Simulation summary

Cd2Cu2Hg2In2S9Sn (#1) | a switching path (energies and Berry phases in r2SCAN+rVV10) | intrinsic coercive field 52.4 MV/cm